First-principles data

Calculations on LiZrGe (P-62m) with r²SCAN yield a formation energy of -0.6 eV per atom.
With r²SCAN, we obtain for YPaPt4 (Amm2) a formation energy of -1.2 eV per atom.
Calculations on MgZn2O3 (I4/mmm) with GGA-PBE (remark: doubtful: it includes the strain energy of another functional's geometry) yield a formation energy of -1.8 eV per atom.
Calculations on BaZnB2O5 (C2) with r²SCAN yield a formation energy of -2.6 eV per atom.
With GGA-PBE, we obtain for ScInAl2N4 (P4mm) a formation energy of -0.8 eV per atom.
Calculations on In2GaAlSb4 (P-42m) with LDA yield a formation energy of -0.1 eV per atom.
With r²SCAN, we obtain for ZrNi2ZnSb2 (R3m) a formation energy of -0.5 eV per atom.
Calculations on BaLa2O4 (Fd-3m) with HSE yield a formation energy of -3.3 eV per atom.
With r²SCAN+rVV10, we obtain for MgSO3·6H2O (R3) a formation energy of -1.3 eV per atom. As measured, it has a formation enthalpy of -2817.5 kJ/mol for MgSO3(H2O)6 (hexagonal, 298 K).
With r²SCAN+rVV10, we obtain for InNb6Se2S6 (P-3) a formation energy of -1.1 eV per atom.
With r²SCAN, we obtain for ordered Hf0.5Zr0.5Si2 (I-4m2) a formation energy of -0.6 eV per atom.
Calculations on Li2YGa (Pmma) with GGA-PBE yield a formation energy of -0.3 eV per atom.
With r²SCAN, we obtain for MnAu2 (I4/mmm) a formation energy of -0.3 eV per atom.
Calculations on NaHf2VF11 (C2/m) with r²SCAN yield a formation energy of -3.8 eV per atom.
Calculations on N3S4Cl (Fmm2) with rev-vdW-DF2 yield a formation energy of 0.3 eV per atom.
With r²SCAN, we obtain for ZrPtAl (Pnma) a formation energy of -1.1 eV per atom.